[r2SCAN] Mg31ZnO32 (Pm-3m), at T = 600 K: frequency at 50% cumulative lattice thermal conductivity for 100 nm grains = 219 1/cm, frequency at 90% cumulative lattice thermal conductivity for 100 nm grains = 451 1/cm
[r2SCAN+U] MgMnGa2O6 (R3), at 600 K: frequency at 50% cumulative lattice thermal conductivity for 100 nm grains = 101 1/cm, frequency at 90% cumulative lattice thermal conductivity for 100 nm grains = 261 1/cm
[r2SCAN+U] double perovskite Nd2NiMnO6, at T = 600 K: frequency at 50% cumulative lattice thermal conductivity for 100 nm grains = 68 1/cm, frequency at 90% cumulative lattice thermal conductivity for 100 nm grains = 248 1/cm
[r2SCAN+rVV10] ZnAl2Te2Se2 (C2), at 600 K: frequency at 50% cumulative lattice thermal conductivity for 100 nm grains = 45 1/cm, frequency at 90% cumulative lattice thermal conductivity for 100 nm grains = 90 1/cm
[r2SCAN] SrMnSbF (P4/nmm), at T = 300 K: frequency at 50% cumulative lattice thermal conductivity for 100 nm grains = 62 1/cm, frequency at 90% cumulative lattice thermal conductivity for 100 nm grains = 164 1/cm
[r2SCAN] MgZrN2 (I41/amd), at T = 600 K: frequency at 50% cumulative lattice thermal conductivity for 100 nm grains = 121 1/cm, frequency at 90% cumulative lattice thermal conductivity for 100 nm grains = 429 1/cm
[r2SCAN] calcium-ferrite-type CaGa2O4 (Pnma), at 600 K: frequency at 50% cumulative lattice thermal conductivity for 100 nm grains = 110 1/cm, frequency at 90% cumulative lattice thermal conductivity for 100 nm grains = 276 1/cm
[r2SCAN+rVV10] Y2Cl3 (C2/m), at T = 600 K: frequency at 50% cumulative lattice thermal conductivity for 100 nm grains = 69 1/cm, frequency at 90% cumulative lattice thermal conductivity for 100 nm grains = 129 1/cm
[r2SCAN] Ba2InTaO6 (Fm-3m), at 300 K: frequency at 50% cumulative lattice thermal conductivity for 100 nm grains = 120 1/cm, frequency at 90% cumulative lattice thermal conductivity for 100 nm grains = 295 1/cm
[r2SCAN+rVV10] vacancy-ordered double perovskite Rb2PdCl6 (Fm-3m), at 300 K: frequency at 50% cumulative lattice thermal conductivity for 100 nm grains = 40 1/cm, frequency at 90% cumulative lattice thermal conductivity for 100 nm grains = 69 1/cm
[r2SCAN+rVV10] Cu(AsF6)2 (P-1), at T = 300 K: frequency at 50% cumulative lattice thermal conductivity for 100 nm grains = 53 1/cm, frequency at 90% cumulative lattice thermal conductivity for 100 nm grains = 315 1/cm
[r2SCAN] CuFeCr4S8 (F-43m), at 300 K: frequency at 50% cumulative lattice thermal conductivity for 100 nm grains = 81 1/cm, frequency at 90% cumulative lattice thermal conductivity for 100 nm grains = 174 1/cm
[r2SCAN] TiMnCoGe (F-43m), at T = 300 K: frequency at 50% cumulative lattice thermal conductivity for 100 nm grains = 167 1/cm, frequency at 90% cumulative lattice thermal conductivity for 100 nm grains = 275 1/cm
[r2SCAN+rVV10] TeSe5 (C2), at T = 600 K: frequency at 50% cumulative lattice thermal conductivity for 100 nm grains = 36 1/cm, frequency at 90% cumulative lattice thermal conductivity for 100 nm grains = 92 1/cm
[r2SCAN+rVV10] Ba5P2O2 (Ima2), at T = 300 K: frequency at 50% cumulative lattice thermal conductivity for 100 nm grains = 45 1/cm, frequency at 90% cumulative lattice thermal conductivity for 100 nm grains = 304 1/cm
[r2SCAN] TiCoBi (F-43m), at 600 K: frequency at 50% cumulative lattice thermal conductivity for 100 nm grains = 77 1/cm, frequency at 90% cumulative lattice thermal conductivity for 100 nm grains = 205 1/cm
[r2SCAN+rVV10] MnTa2S6 (C2/m), at T = 300 K: frequency at 50% cumulative lattice thermal conductivity for 100 nm grains = 67 1/cm, frequency at 90% cumulative lattice thermal conductivity for 100 nm grains = 188 1/cm
[r2SCAN] AgPt2Se3 (P-3m1), at T = 600 K: frequency at 50% cumulative lattice thermal conductivity for 100 nm grains = 39 1/cm, frequency at 90% cumulative lattice thermal conductivity for 100 nm grains = 154 1/cm
[r2SCAN] NaMgCl3 (R-3), at 300 K: frequency at 50% cumulative lattice thermal conductivity for 100 nm grains = 57 1/cm, frequency at 90% cumulative lattice thermal conductivity for 100 nm grains = 158 1/cm
[r2SCAN+rVV10] CsCd4As3 (P4/mmm), at 300 K: frequency at 50% cumulative lattice thermal conductivity for 100 nm grains = 37 1/cm, frequency at 90% cumulative lattice thermal conductivity for 100 nm grains = 85 1/cm
[r2SCAN] RhNbO4 (P2/c), at T = 600 K: frequency at 50% cumulative lattice thermal conductivity for 100 nm grains = 106 1/cm, frequency at 90% cumulative lattice thermal conductivity for 100 nm grains = 294 1/cm
[r2SCAN+rVV10] IrTe6Br3 (R-3c), at T = 300 K: frequency at 50% cumulative lattice thermal conductivity for 100 nm grains = 47 1/cm, frequency at 90% cumulative lattice thermal conductivity for 100 nm grains = 106 1/cm
[r2SCAN+rVV10] In3AsSe3 (Cm), at T = 300 K: frequency at 50% cumulative lattice thermal conductivity for 100 nm grains = 45 1/cm, frequency at 90% cumulative lattice thermal conductivity for 100 nm grains = 78 1/cm
[r2SCAN+rVV10] WMoTeSeS2 (P3m1), at T = 600 K: frequency at 50% cumulative lattice thermal conductivity for 100 nm grains = 98 1/cm, frequency at 90% cumulative lattice thermal conductivity for 100 nm grains = 151 1/cm